Computed values

PET-OMAD-S (machine-learned potential) run on N4 Nb2 Ti1 W1 (Pmm2) finished: lowest zone-center optical phonon frequency (negative if imaginary) = 152.6 cm^-1
PBEsol+DMFT run on Pd3 Se4 (C2/m), uniaxial strain ∥ [100]: -1% finished: maximum dynamically screened moment of a d shell in the paramagnetic state = 0.050 μB, largest instantaneous d-shell moment m_inst = 0.933 μB, quasiparticle mass enhancement = 1.058
r2SCAN+SOC run on Cu2 S3 Se1 Sn1 Zn1 (P1), holes (remark: The undoped crystal's own electrons and holes change the coefficient by 10 μV/K or more up to 10¹⁹ per cm³ at 600 K and up to 10¹⁹ at 900 K, and the second set's often at heavier doping and lower temperature too. Those values, of which some even have their sign reversed, hang on the gap, and on giving electrons and holes the same relaxation time. r2SCAN usually makes a gap too narrow. HSE06 gives these bands a gap of 1.16 eV) finished: thermopower at 600 K for a doping level of 1e+18 cm⁻³ = 82 μV/K, thermopower at 600 K for a doping level of 1e+19 cm⁻³ = 458 μV/K, thermopower at 600 K for a doping level of 1e+20 cm⁻³ = 288 μV/K, thermopower at 600 K for a doping level of 1e+21 cm⁻³ = 130 μV/K
BLYP run on P1 Pd2 Si1 Y1 (I4mm) finished: density of states within about 0.4 eV of the Fermi energy = 0.369 states/eV per atom
r²SCAN run on La2Pd3Au (Fmmm) finished: gold 5d occupation number per atom = 9.6, centroid of the occupied Au 5d PDOS (E_F = 0) = -4.89 eV
r²SCAN run on LaRuSi2 (P21/m) finished: maximum phonon wavenumber = 434 cm^-1, average phonon wavenumber = 218 cm^-1, Debye temperature from the mean phonon frequency = 419 K, largest frequency gap in the phonon band structure = 0 cm^-1, zero-point vibrational energy = 40.6 meV atom⁻¹, specific isochoric heat capacity c_v at T = 298 K = 0.303 J/(g K)
PET-OMat-S (machine-learned potential) run on C2 Ge3 Si5 (Cm) finished: Debye temperature (elastic) = 551.0 K
r2SCAN+U run on Sr8ScAl3Ru4O24 (Pm-3m) finished: net magnetization = 0.0 μ_B/atom